At the r²SCAN with the gap of HSE06, with independent particles level, MgCdZn2Te4 (I-42m, #121) shows a largest principal value of the long-wavelength refractive index n∞ of 2.59 and an effective single-oscillator energy of 4.9 eV.